Within harmonic phonons (r2SCAN+U, with PBEsol+U's Born charges), Li2VO2F (space group P63/mmc) is found to have a phonon heat capacity at 298 K in the harmonic approximation (r2SCAN+U) of 109.8 J/(mol K) and a CV/V (r2SCAN+U, harmonic, T = 298 K) of 3.75 MJ/(m³·K).
Cd3MnO4 (space group I4/mmm) (element: O) was studied in r2SCAN+U, harmonic, at constant volume, where its phonon heat capacity at 298 K in the harmonic approximation (r2SCAN+U) equals 176.0 J/(mol K).
ScPO4 (space group Pnma) was studied in r2SCAN+U, harmonic, at constant volume, where its phonon heat capacity at 298 K in the harmonic approximation (r2SCAN+U) equals 96.6 J/(mol K). When ScPO4 (I41/amd) is measured, the heat capacity is 93.05 J/(mol K) (298 K).
ringwoodite (Mg2SiO4) was studied in r2SCAN+U, harmonic, at constant volume, where its phonon heat capacity at 298 K in the harmonic approximation (r2SCAN+U) equals 114.1 J/(mol K). Experimentally, it has a heat capacity of 113 J/(mol K) (ringwoodite, 300 K).
Na2CuGaO4 (space group P2/m) (element: Ga) was studied in r2SCAN+U, harmonic, at constant volume, where its phonon heat capacity at 298 K in the harmonic approximation (r2SCAN+U) equals 158.4 J/(mol K).
Within r2SCAN+U, harmonic, at constant volume, 2H delafossite CuAlO2 is found to have a phonon heat capacity at 298 K in the harmonic approximation (r2SCAN+U) of 70.0 J/(mol K).
Within r2SCAN+U, harmonic, at constant volume, Ra2SrMoO6 (space group C2/m) (element: Sr) is found to have a phonon heat capacity at 298 K in the harmonic approximation (r2SCAN+U) of 209 J/(mol K).